First-principles data

r²SCAN+rVV10 with HSE06 band edges predicts that Rh(001) on BeO(10−10) (wurtzite type) has an E_c − E_F at the interface of 5.58 eV.

r²SCAN+rVV10 with HSE06 band edges predicts that the cubic HfIr3(100)/tetragonal CdZnTe2(001) [zincblende (100)] interface (remark: this method failed a lab check: a barrier's change between two metals on one substrate) has an E_c − E_F at the interface of 1.05 eV and an E_F − E_v at the interface of 0.482 eV.

r²SCAN+rVV10 with HSE06 band edges gives the tetragonal RuO2(100)/tetragonal Mg2NF(001) interface (remark: this method failed a lab check: a barrier's change between two metals on one substrate) an E_c − E_F at the interface of 2.88 eV and an E_F − E_v at the interface of 0.794 eV.

r²SCAN with HSE06 band edges predicts that the NbAl3/Si(111) interface (remark: this method failed its lab check) has an E_c − E_F at the interface of 0.61 eV and an E_F − E_v at the interface of 0.51 eV.